- Sn3GeTe4 (Pm-3m): MACE-MPA-0 (machine-learned potential) (remark: doubtful: the cell and its end members may not have kept one structure) SnTe–GeTe mixing energy (Fm-3m endmembers as reference) 17.89 meV per atom